Computed values

With r²SCAN+rVV10, we obtain for a-Si$_{48}$C$_{18}$N$_6$H$_{28}$ (at.%, mass density 1.951 g cm⁻³) (remark: a learned potential made the glass; the alloy has partly unmixed) an isotropic pressure of -2.2 GPa.